[r2SCAN] Co1 Ni1 Pt1 Si3 in No. 25, uniaxial [100] strain of -1.2%: distance from Si to its farthest first-shell neighbor = 3.060 Å, average Poisson strain = 0.557 %